First-principles data

PET-MAD-S 1.6 (machine-learned potential) run on YAlH6 (R-3m) finished: unit cell volume (hexagonal axes) = 199.5 Å³, number of atoms in the cell = 24
r2SCAN run on Sr2PtIn3Ga4 (P-4m2) finished: unit cell volume (10 atoms) = 233.5 Å³